Computed values

1. Mg$_4$Co$_8$Si$_{16}$O$_{39}$(OCN)F$_9$ (space group P1): r²SCAN+U+rVV10 unit cell volume 1130 Å³, number of atoms in the cell 79